DFT (r2SCAN) run on Mo2NpNaO8 (space group I-4, No. 82), Mössbauer signal from 237Np nuclei finished: isomeric shift of Np referred to NpAl2 = 28 mm/s